DFT results

CsMgH₃ (R3̄m), K_Cs, Wyckoff 3a, (x, y, z) = (0, 0, 0), μi fixed by the compound's decomposition products | r²SCAN with HSE06 band edges (remark: further charges may be stable) | formation energy with the Fermi level at midgap 0.27 eV
sinoite (disilicon dinitride oxide), F_O–P_Si | hybrid DFT (HSE06) (remark: the host may rearrange around F_O(0)) | E_bind (F_O⁰ + P_Si⁺ → (F_O-P_Si)⁺, positive = bound) 1.17 eV
Co2V2O5(SeO3)2 (P21/m), (001) surface, ending in 2 O over Se | r²SCAN+U | shift of the outer O atoms toward the vacuum, relative to the slab midplane -0.06 Å
CdBeTe₂ (Pna2₁) | r²SCAN+rVV10 | modulus of rigidity 23.9 GPa | modulus of elasticity 61.9 GPa | lateral contraction ratio ν 0.30 | mass density 5.63 g/cm³ | bulk modulus 50.6 GPa | universal elastic anisotropy (AU) 0.23
Rb4Th2(P2Se6)3 (P-1), Rb vacancy, site 2i at 0.3 0.83 0.65 | hybrid DFT (HSE06) (remark: further charges may be stable) | transition level ε(0/-) measured from the VBM 0.33 eV | transition level ε(0/-) measured down from the CBM 2.00 eV
tetragonal SrZrO3 (I4/mcm), La on Sr's site | r²SCAN with HSE06 band edges (remark: further charges may be stable; The perfect crystal gains by a distortion that a defect or a carrier set off in another calculation, so it is probably unstable at 0 K, and these numbers are for the undistorted form) | unpaired electron count at charge +1 0.00 | unpaired electron count at charge 0 1
IrAl0.75Mg2.25 (P63/mmc), random alloy | DFT (r2SCAN) | mean nearest-neighbor Ir–Al bond distance 2.72 Å | mean nearest-neighbor Ir–Mg bond distance 2.83 Å | average first-neighbour Al–Al interatomic distance 2.85 Å | mean nearest-neighbor Al–Mg bond distance 2.90 Å | average first-neighbour Mg–Mg interatomic distance 2.95 Å
1T-zirconium diselenide | RPBE (remark: it relaxed far from the starting structure) | ΔEf -1.33 eV atom⁻¹
Ta₄AuC₂As (P6̄m2) | PET-MAD-S 1.6 (machine-learned potential) | ΔEf -0.60 eV atom⁻¹
ScZr₄In₅ (P4/mmm) | DFT (r2SCAN) | bulk resistivity times mean free path along the axis where the product is largest 29.2 ×10⁻¹⁶ Ω m² | current spin polarization 1 %
Si(111) with a Lu₃Si₅ overlayer, with segregated Sb | r²SCAN with HSE06 band edges (remark: this method failed its lab check) | electron injection barrier 0.04 eV | hole injection barrier 1.08 eV
TbHg(100)/BiInO₃(110) | r²SCAN+rVV10 | shortest nearest-neighbor distance across the interface 2.08 Å | interface dipole Δ -0.601 eV
SrCuSn₂ (Cmcm) | DFT (r2SCAN) | Cu quadrupolar coupling magnitude 7.46 MHz | highest nuclear quadrupole resonance frequency of copper 3.73 MHz
SrCd₃O₄ (Cmmm), gap: G0W0, wavelength: 589, thickness: 500 | DFT (r2SCAN) | computed Kane energy EP of the lowest direct interband transition 0.00 eV
NaMn(SCN)₃·3H₂O (P3̄) | r²SCAN+rVV10 | rms atomic displacement of sodium per Cartesian direction at 0 K 0.077 Å | rms atomic displacement of manganese per Cartesian direction at 0 K 0.055 Å | rms atomic displacement of carbon per Cartesian direction at 0 K 0.070 Å | rms atomic displacement of oxygen per Cartesian direction at 0 K 0.084 Å | rms atomic displacement of nitrogen per Cartesian direction at 0 K 0.080 Å | rms atomic displacement of hydrogen per Cartesian direction at 0 K 0.165 Å
HgPbSe2 (P-4m2) | DFT (PBEsol) | ΔEf -0.22 eV atom⁻¹
zinc silicate (I4̄2m) | DFT (r2SCAN) | B/G ratio 3.09 | P-wave velocity VP 6.14 km s⁻¹ | transverse wave speed cT 2.92 km s⁻¹ | Debye velocity 3.28 km s⁻¹ | Debye characteristic temperature 424 K | minimum lattice contribution to the thermal conductivity 1.3 W/m-K [expt.: Zn2SiO4 (willemite, R-3): Debye temperature 815 K (298 K, calorimetric, effective value from room-temperature heat capacity)]
Ag₂CuP₄O₁₂ (C2/c), (001) surface plane, Ag (out of AgPO₂) termination above O, O, P, O, PO₂ (out of AgPO₂), CuO₂ and AgPO₂ | DFT (r2SCAN) | sphere-integrated magnetic moment of the topmost copper atoms 0.73 μB
BaBF₅ (Pmn2₁) | HSE06+BSE | binding energy E_bind of the lowest momentum-direct exciton 2.040 eV | optical gap (lowest bright exciton) 8.123 eV | E_onset (α = 10 μm⁻¹) 7.916 eV | optical reflectivity at a wavelength of 589 nm 4.314 % | refractive index at a wavelength of 589 nm 1.524 | refractive index at a wavelength of 193 nm 1.686
AgGa4Te7 (Pmn21) | hybrid DFT (HSE06) | max. abs. magnetic moment per Te atom (within atomic spheres) 0.17 μB
SbP₂O₆F (C2/c) | hybrid DFT (HSE06) | electronic dielectric constant 2.67 | refractive index 1.63 | birefringence 0.091 | reflectance R (hν < Eg) 0.058 | clamped-ion polarisability 13.1 Å³ per formula unit
PuGa4 (Imma) | DFT (r2SCAN) | ε″ (interband, 0.5 eV) 105 | ε″ (interband, 0.75 eV) 77 | ε″ (interband, 1 eV) 63 | ε″ (interband, 1.25 eV) 56 | ε″ (interband, 1.5 eV) 49 | ε″ (interband, 2 eV) 37
Li₆Mn₂O₅F₃ (C2/m) | r²SCAN+U | ΔEf -2.54 eV atom⁻¹
Hf₃VGa₂N₂ (P3m1) | DFT (r2SCAN) | ΔEf -1.09 eV atom⁻¹